DFT-PBEsol predicts that Co7 W1 in P4/mmm, #123 has a volume of the conventional unit cell of 87.38 Å³ and a number of atoms in the cell of 8.
DFT-PBEsol predicts that MgTi2Pd3 in P4/mmm has a volume of the unit cell (Z = 1) of 91.16 Å³.
hybrid DFT (HSE06) gives Cd1 Cu2 S3 Se1 Si1 in Cm, #8 a conventional cell volume (Z = 2) of 323.4 Å³.
hybrid DFT (HSE06) predicts that RbCaSbCl6 in P312 has a cell volume V of 313.9 Å³ and a number of atoms in the cell of 9.